Within HSEsol, SnBaCs2I6 (space group P4/mmm) is found to have a calculated least direct gap of 1.56 eV and a density of 4.02 g/cm³.